Computed values

r2SCAN+rVV10 shifted to the HSE06 gap run on C14H10N8S2 (space group #2) finished: long-wavelength refractive index = 1.86, ε∞ = 3.46, 589 nm refractive index = 1.91, long-wavelength birefringence = 0.265, double refraction for 589 nm light = 0.298, Abbe number Vd = 23